1. CaMg<sub>4</sub>Zn<sub>2</sub> intermetallic (Cmmm): r2SCAN E_above_hull 15 meV atom⁻¹, E<sub>coh</sub> 1.82 eV per atom, density of states at the Fermi level 0.44 per eV per atom, Sommerfeld constant without mass enhancement 7.28 mJ/(mol K²), volumetric mass density 2.84 g/cm³
2. niobium manganese boride (NbMnB) (P-62m): r2SCAN E_above_hull 69 meV atom⁻¹, E<sub>coh</sub> 5.78 eV per atom, density of states at the Fermi level 0.40 per eV per atom, Sommerfeld constant without mass enhancement 2.82 mJ/(mol K²), volumetric mass density 7.97 g/cm³